Computed values

With HSE06 with spin–orbit coupling, we obtain for free holes in PdSnS (palladium tin sulfide) [Pca21] an absolute Seebeck coefficient S(T = 300 K) at doping level N = 1e+18 cm⁻³ of 533 μV/K, an absolute Seebeck coefficient S(T = 300 K) at doping level N = 1e+19 cm⁻³ of 342 μV/K, an absolute Seebeck coefficient S(T = 300 K) at doping level N = 1e+20 cm⁻³ of 177 μV/K and an absolute Seebeck coefficient S(T = 300 K) at doping level N = 1e+21 cm⁻³ of 52 μV/K.
With r²SCAN with HSE06's shift, we obtain for a-In0.59Ga0.23Zn0.18O1.41 (remark: a learned potential made the glass) a refractive index at 633 nm of 2.093.